Cr1 V4 W1 (P4/mmm, tetragonal) | hybrid DFT (HSE06) | unit cell volume: 78.83 Å³ | number of formula units Z: 1 | volume per atom: 13.14 Å³
defect chalcopyrite ZnGa2Se4 | optB88-vdW | unit cell volume: 353.7 Å³ | number of atoms in the cell: 14 | volume per atom: 25.26 Å³